{"formula": "intermetallic Ti₃Ta₆Mo₂W", "sg": "Immm", "xc": "HSE06", "volume of the unit cell [Å³]": 411.0, "number of atoms in the cell": 24}